Simulation summary

| Formula | Method | Remark | Insulator density [g/cm³] | Insulator's optical permittivity |
|---|---|---|---|---|
| a-Zr0.8Ti0.2O1.45N0.36 in contact with 4H-SiC | r2SCAN meta-GGA | a learned potential made the glass | 5.052 | 5.293 |
| amorphous Si2Tb2O7 on GaN | r2SCAN meta-GGA | a learned potential made the glass | 5.251 | 2.980 |
| a-Y2O3 in contact with GaAs | r2SCAN meta-GGA | a learned potential made the glass; this method failed its lab check | 4.997 | 3.810 |
| a-Ga0.9Be0.1O1.45 in contact with GaN | r2SCAN meta-GGA | a learned potential made the glass | 4.811 | 3.339 |
| a-Si0.7Sn0.3O2 in contact with GaN | r2SCAN meta-GGA | a learned potential made the glass | 3.022 | 2.376 |
| a-Zr0.6Ta0.4O2.2 in contact with GaP | r2SCAN meta-GGA | a learned potential made the glass; this method failed its lab check | 6.097 | 4.300 |
| a-Tm2O3 in contact with ML MoSe2 | r2SCAN meta-GGA | a learned potential made the glass; this method failed its lab check | 8.942 | 3.737 |